We ran r²SCAN+U on BiCrO₄ (space group #65) and found that its shortest Cr–O bond length is 1.97 Å and its shortest Bi–O bond length is 2.07 Å.

We ran r²SCAN on BaSr2CaCu (space group P4/mmm) and found that its real relative permittivity (n² − k²) at 633 nm is -6.7 and its Im(ε) at 633 nm is 9.5.

When RbLaMgSe₃ (space group #63) is calculated with r²SCAN+rVV10, the shortest Mg–Se bond length is 2.53 Å, the shortest La–Se bond length is 3.01 Å and the shortest Rb–Se bond length is 3.49 Å.

When Ni₃GeSb (space group #62) is calculated with r²SCAN, the D_calc is 8.90 g/cm^3, the decomposition energy (negative if stable) is 34 meV atom⁻¹, the cohesion energy is 4.30 eV/atom and the density of states at the Fermi energy is 0.52 per eV per atom.